DFT results

Formula; Symmetry; Theory; Relative energy vs. P-4m2 ordering [meV atom⁻¹]
RbCs3Se2; Ibam, no. 72; HSE06; -2.755